We ran HSE06 on Ba₂BeH₆ (P3m1, trigonal) and found that its calculated bandgap energy is 3.32 eV.
We ran r2SCAN on Ca2Rh3Sb (R-3m) and found that its calculated bandgap energy is 0.00 eV.
When Ba₂ZnPuO₆ (Fm3̄m, cubic) is calculated with HSE06, the calculated bandgap energy is 3.53 eV.
When C₄O₂S₄ (P2₁/c, monoclinic) is calculated with r2SCAN+D4, the calculated bandgap energy is 2.78 eV.